Simulation summary

DFT (r2SCAN) run on Y2AgIn8 in P4/mmm finished: mean Bader charge (Y) = 1.48 e, mean Bader charge (Ag) = -0.53 e, mean Bader charge (In) = -0.30 e
DFT (r2SCAN) run on Y2Cr4Ge3C3 in C2/c finished: mean Bader charge (Y) = 1.70 e, mean Bader charge (Cr) = 1.05 e, mean Bader charge (Ge) = -0.83 e, mean Bader charge (C) = -1.70 e
DFT (r2SCAN) run on Ag2InGa in R-3m finished: mean Bader charge (Ag) = -0.18 e, mean Bader charge (In) = 0.17 e, mean Bader charge (Ga) = 0.19 e
r2SCAN+U run on lithium nickel silicate in Pc finished: mean Bader charge (Li) = 0.90 e, mean Bader charge (Ni) = 1.31 e, mean Bader charge (Si) = 3.30 e, mean Bader charge (O) = -1.60 e
DFT (r2SCAN) run on KMoO2(AsO4) in Pnma finished: mean Bader charge (K) = 0.89 e, mean Bader charge (Mo) = 2.83 e, mean Bader charge (As) = 2.85 e, mean Bader charge (O) = -1.10 e
r2SCAN+rVV10 run on Ba3NbP4 in Pnma finished: mean Bader charge (Ba) = 1.33 e, mean Bader charge (Nb) = 1.32 e, mean Bader charge (P) = -1.32 e
r2SCAN+rVV10 run on Pr7SiBr12 in R-3 finished: mean Bader charge (Pr) = 1.63 e, mean Bader charge (Si) = -2.29 e, mean Bader charge (Br) = -0.76 e
r2SCAN+rVV10 run on Fr4HfPo4 in I-42m finished: mean Bader charge (Fr) = 0.75 e, mean Bader charge (Hf) = 1.61 e, mean Bader charge (Po) = -1.15 e